DFT results

diffusion Monte Carlo on cohesion (with LDA's fixed nodes) run on c-boron nitride finished: E_coh (DMC) = 6.83 eV atom⁻¹; vs experiment: cohesive energy 309 kcal/mol (cubic, four-coordinate structure)
PET-OMAD-S+D3(BJ) (machine-learned potential) run on montroydite (mercuric oxide) (remark: without LO-TO splitting) finished: ω_max(Γ) = 575 1/cm
OFR2 run on AlCoRh2 (Fm-3m) finished: electronic density of states near the Fermi level (within about 0.2 eV) = 1.042 states/eV per atom, mean magnitude of the group velocity on the Fermi surface = 1.637 10⁵ m/s, DOS spin polarization near E_F = -67.37 %, highest spin magnetic moment among all atomic sites = 1.994 Bohr magnetons
r2SCAN run on Zn3Au3Ag2 (Immm), (114) facet finished: surface formation energy = 0.9 J m⁻²
PET-OMAD-S (machine-learned potential) run on RuMoWTa (F-43m) (remark: without LO-TO splitting) finished: ω_max(Γ) = 234 1/cm
r²SCAN+rVV10 run on ordered Rb0.5Na0.5CeS2 (Imma) finished: effective mass of electrons = 0.99 m_e
r2SCAN run on MgAuGa2 (Cmcm) finished: interband imaginary permittivity ε″ at 0.5 eV = 36, interband imaginary permittivity ε″ at 0.75 eV = 36, interband imaginary permittivity ε″ at 1 eV = 32, interband imaginary permittivity ε″ at 1.25 eV = 34, interband imaginary permittivity ε″ at 1.5 eV = 31, interband imaginary permittivity ε″ at 2 eV = 26
r2SCAN run on Ac2CsF7 (Cmmm) finished: formation energy relative to the convex hull = 110 meV/atom, cohesive energy (E_coh) = 5.52 eV atom⁻¹, mass per unit volume = 5.13 g/cc, SOC-corrected formation energy = -4.132 eV atom⁻¹
r²SCAN+rVV10 run on HgPbCa2Cl8 (P2/m) finished: first-neighbor distance r(Hg–Cl) = 2.66 Å, first-neighbor distance r(Ca–Cl) = 2.73 Å, first-neighbor distance r(Pb–Cl) = 2.87 Å
r2SCAN run on CuIrRhTi (Pmmm) (remark: metallic, and in good metals electrons carry most of the heat) finished: κ_el at 300 K from the Wiedemann–Franz relation = 24 W m-1 K-1, bulk-to-shear modulus ratio = 2.33, v_l = 5.50 km/s, transverse sound velocity = 2.87 km/s, average elastic wave velocity v_m = 3.22 km/s, Debye temperature θ_D = 401 K, minimum phonon thermal conductivity = 1.1 W m-1 K-1
SevenNet-0 (machine-learned potential) run on Pd3Mo (Pmmn) finished: compression modulus = 189 GPa
HSE06 run on MgCuBaTe3 (Cmcm) finished: computed bandgap = 0.0 eV
r2SCAN run on Tb3WO6(BO3) (P63) (remark: without LO-TO splitting) finished: ω_max(Γ) = 1341 1/cm
r2SCAN run on PtGdP (P-6m2), (10-10) facet, P termination above Pt finished: WF = 5.7 eV
r2SCAN run on Zr3Ir2PdAl3 (P-62m) finished: per-atom electron population of the occupied Al(3p) states = 2.3, occupied Al 3p band centre relative to E_F = -3.08 eV
r2SCAN run on Hf2Ti4Ge3C3 (C2/c) finished: volume = 14 Å^3/atom